DFT results

Formula, Symmetry, Case, Functional, Absolute Seebeck coefficient S(T = 900 K) at doping level N = 1e+18 cm⁻³ [μV/K], Absolute Seebeck coefficient S(T = 900 K) at doping level N = 1e+19 cm⁻³ [μV/K], Absolute Seebeck coefficient S(T = 900 K) at doping level N = 1e+20 cm⁻³ [μV/K], Absolute Seebeck coefficient S(T = 900 K) at doping level N = 1e+21 cm⁻³ [μV/K]
ZnSrOTe, P6_3mc, positive charge carriers (holes), r²SCAN + SOC, 578, 381, 193, 70
Tl4V2O7 (thallium pyrovanadate), P-3m1, positive charge carriers (holes), r²SCAN + SOC, 664, 467, 281, 135